{"formula": "BaP10", "sg": "Cmc2_1", "xc": "r²SCAN", "entropy of lattice vibrations at 50 K [J/(mol K)]": 34, "entropy of lattice vibrations at 100 K [J/(mol K)]": 91, "entropy of lattice vibrations at 200 K [J/(mol K)]": 199, "entropy of lattice vibrations at 298 K [J/(mol K)]": 285, "entropy of lattice vibrations at 600 K [J/(mol K)]": 460, "entropy of lattice vibrations at 1000 K [J/(mol K)]": 596}
{"formula": "YAgW2O8", "sg": "C2/m", "xc": "r²SCAN", "entropy of lattice vibrations at 50 K [J/(mol K)]": 30, "entropy of lattice vibrations at 100 K [J/(mol K)]": 84, "entropy of lattice vibrations at 200 K [J/(mol K)]": 186, "entropy of lattice vibrations at 298 K [J/(mol K)]": 269, "entropy of lattice vibrations at 600 K [J/(mol K)]": 445, "entropy of lattice vibrations at 1000 K [J/(mol K)]": 590}
{"formula": "famatinite-type Cu3AsSe4", "xc": "r²SCAN", "entropy of lattice vibrations at 50 K [J/(mol K)]": 43.2, "entropy of lattice vibrations at 100 K [J/(mol K)]": 117.6, "entropy of lattice vibrations at 200 K [J/(mol K)]": 230.4, "entropy of lattice vibrations at 298 K [J/(mol K)]": 304.8, "entropy of lattice vibrations at 600 K [J/(mol K)]": 440.8, "entropy of lattice vibrations at 1000 K [J/(mol K)]": 542.4, "observed": "standard entropy 325 J/(mol K) (298 K, EMF)"}
{"formula": "NaAsS2", "sg": "P21/c", "xc": "r²SCAN", "entropy of lattice vibrations at 50 K [J/(mol K)]": 16.4, "entropy of lattice vibrations at 100 K [J/(mol K)]": 46.8, "entropy of lattice vibrations at 200 K [J/(mol K)]": 97.2, "entropy of lattice vibrations at 298 K [J/(mol K)]": 132.8, "entropy of lattice vibrations at 600 K [J/(mol K)]": 199.2, "entropy of lattice vibrations at 1000 K [J/(mol K)]": 249.6}
{"formula": "Ba5V3O12Cl", "sg": "P63/m", "xc": "r²SCAN", "entropy of lattice vibrations at 50 K [J/(mol K)]": 65, "entropy of lattice vibrations at 100 K [J/(mol K)]": 191, "entropy of lattice vibrations at 200 K [J/(mol K)]": 399, "entropy of lattice vibrations at 298 K [J/(mol K)]": 554, "entropy of lattice vibrations at 600 K [J/(mol K)]": 872, "entropy of lattice vibrations at 1000 K [J/(mol K)]": 1128}
{"formula": "breyite (calcium metasilicate) (CaSiO3)", "xc": "r²SCAN", "entropy of lattice vibrations at 50 K [J/(mol K)]": 4.0, "entropy of lattice vibrations at 100 K [J/(mol K)]": 18.0, "entropy of lattice vibrations at 200 K [J/(mol K)]": 52.0, "entropy of lattice vibrations at 298 K [J/(mol K)]": 82.0, "entropy of lattice vibrations at 600 K [J/(mol K)]": 151.0, "entropy of lattice vibrations at 1000 K [J/(mol K)]": 209.5, "observed": "standard entropy 82 J/(mol K) (wollastonite, 298.15 K, calorimetry)"}
{"formula": "SrMg2Sb2", "sg": "P-3m1", "xc": "r2SCAN+rVV10", "entropy of lattice vibrations at 50 K [J/(mol K)]": 23.5, "entropy of lattice vibrations at 100 K [J/(mol K)]": 69.0, "entropy of lattice vibrations at 200 K [J/(mol K)]": 138.5, "entropy of lattice vibrations at 298 K [J/(mol K)]": 184.5, "entropy of lattice vibrations at 600 K [J/(mol K)]": 269.5, "entropy of lattice vibrations at 1000 K [J/(mol K)]": 332.5}
{"formula": "MgRuF6", "sg": "R-3", "xc": "r²SCAN", "entropy of lattice vibrations at 50 K [J/(mol K)]": 12.0, "entropy of lattice vibrations at 100 K [J/(mol K)]": 44.8, "entropy of lattice vibrations at 200 K [J/(mol K)]": 117.6, "entropy of lattice vibrations at 298 K [J/(mol K)]": 176.8, "entropy of lattice vibrations at 600 K [J/(mol K)]": 300.8, "entropy of lattice vibrations at 1000 K [J/(mol K)]": 399.2}
{"formula": "SrAc2H4S2", "sg": "I4/mmm", "xc": "r²SCAN", "entropy of lattice vibrations at 50 K [J/(mol K)]": 25.2, "entropy of lattice vibrations at 100 K [J/(mol K)]": 72.0, "entropy of lattice vibrations at 200 K [J/(mol K)]": 144.9, "entropy of lattice vibrations at 298 K [J/(mol K)]": 200.7, "entropy of lattice vibrations at 600 K [J/(mol K)]": 324.0, "entropy of lattice vibrations at 1000 K [J/(mol K)]": 429.3}
{"formula": "Nd3NiGaS7", "sg": "P6_3", "xc": "r²SCAN", "entropy of lattice vibrations at 50 K [J/(mol K)]": 38, "entropy of lattice vibrations at 100 K [J/(mol K)]": 121, "entropy of lattice vibrations at 200 K [J/(mol K)]": 270, "entropy of lattice vibrations at 298 K [J/(mol K)]": 374, "entropy of lattice vibrations at 600 K [J/(mol K)]": 575, "entropy of lattice vibrations at 1000 K [J/(mol K)]": 726}
{"formula": "titanium monoboride (TiB)", "sg": "Pnma", "xc": "r²SCAN", "entropy of lattice vibrations at 50 K [J/(mol K)]": 0.2, "entropy of lattice vibrations at 100 K [J/(mol K)]": 3.2, "entropy of lattice vibrations at 200 K [J/(mol K)]": 14.8, "entropy of lattice vibrations at 298 K [J/(mol K)]": 26.8, "entropy of lattice vibrations at 600 K [J/(mol K)]": 55.4, "entropy of lattice vibrations at 1000 K [J/(mol K)]": 79.4, "observed": "standard entropy 30 J/(mol K) (298 K)"}
{"formula": "silver metaborate (AgBO2)", "sg": "I-42d", "xc": "r²SCAN", "entropy of lattice vibrations at 50 K [J/(mol K)]": 6.4, "entropy of lattice vibrations at 100 K [J/(mol K)]": 21.2, "entropy of lattice vibrations at 200 K [J/(mol K)]": 47.6, "entropy of lattice vibrations at 298 K [J/(mol K)]": 70.8, "entropy of lattice vibrations at 600 K [J/(mol K)]": 125.2, "entropy of lattice vibrations at 1000 K [J/(mol K)]": 172.4}
{"formula": "Na2CoSe2", "sg": "Ibam", "xc": "r²SCAN", "entropy of lattice vibrations at 50 K [J/(mol K)]": 26.0, "entropy of lattice vibrations at 100 K [J/(mol K)]": 74.0, "entropy of lattice vibrations at 200 K [J/(mol K)]": 145.5, "entropy of lattice vibrations at 298 K [J/(mol K)]": 192.0, "entropy of lattice vibrations at 600 K [J/(mol K)]": 277.5, "entropy of lattice vibrations at 1000 K [J/(mol K)]": 340.5}
{"formula": "Al5As3S3", "sg": "Pmm2", "xc": "r²SCAN", "entropy of lattice vibrations at 50 K [J/(mol K)]": 24, "entropy of lattice vibrations at 100 K [J/(mol K)]": 81, "entropy of lattice vibrations at 200 K [J/(mol K)]": 192, "entropy of lattice vibrations at 298 K [J/(mol K)]": 280, "entropy of lattice vibrations at 600 K [J/(mol K)]": 458, "entropy of lattice vibrations at 1000 K [J/(mol K)]": 594}
{"formula": "Cu2ZnSnTe3Se", "sg": "Cm", "xc": "r2SCAN+rVV10", "entropy of lattice vibrations at 50 K [J/(mol K)]": 53.6, "entropy of lattice vibrations at 100 K [J/(mol K)]": 135.2, "entropy of lattice vibrations at 200 K [J/(mol K)]": 252.0, "entropy of lattice vibrations at 298 K [J/(mol K)]": 327.2, "entropy of lattice vibrations at 600 K [J/(mol K)]": 464.0, "entropy of lattice vibrations at 1000 K [J/(mol K)]": 565.6}
{"formula": "Tb3SbO7", "sg": "Cmcm", "xc": "r²SCAN", "entropy of lattice vibrations at 50 K [J/(mol K)]": 21, "entropy of lattice vibrations at 100 K [J/(mol K)]": 67, "entropy of lattice vibrations at 200 K [J/(mol K)]": 161, "entropy of lattice vibrations at 298 K [J/(mol K)]": 239, "entropy of lattice vibrations at 600 K [J/(mol K)]": 406, "entropy of lattice vibrations at 1000 K [J/(mol K)]": 540}